{"compound": "BaYOsO6", "space_group": "P312, no. 149", "method": "HSE", "calculated E_g^dir [eV]": 1.45}
{"compound": "SiPF7", "space_group": "R3m, no. 160", "method": "HSE", "calculated E_g^dir [eV]": 7.68}
{"compound": "SrGa4O7", "space_group": "C2/c, no. 15", "method": "HSE", "calculated E_g^dir [eV]": 4.35, "calculated E_g^SOC [eV]": 4.35, "theoretical density [g/cm3]": 4.63, "decomposition energy (negative if stable) [meV per atom]": -17}
{"compound": "MnAlCrO4 spinel", "space_group": "Imma, no. 74", "method": "HSE", "calculated E_g^dir [eV]": 4.12}
{"compound": "LiNO3", "space_group": "R-3c", "method": "HSE", "calculated E_g^dir [eV]": 5.58}
{"compound": "Sr3GaN3", "space_group": "P63/m", "method": "HSE", "calculated E_g^dir [eV]": 1.55, "calculated E_g^SOC [eV]": 1.45, "theoretical density [g/cm3]": 4.65, "decomposition energy (negative if stable) [meV per atom]": -21, "lab value": "density 4.616 g/cm³ (hexagonal, 235 K, X-ray density)"}
{"compound": "lithium zirconium nitride", "space_group": "R-3m, no. 166", "method": "r²SCAN", "calculated E_g^dir [eV]": 2.12}
{"compound": "Cs2RbMgCl5", "space_group": "Immm, no. 71", "method": "HSE", "calculated E_g^dir [eV]": 5.81, "calculated E_g^SOC [eV]": 5.80}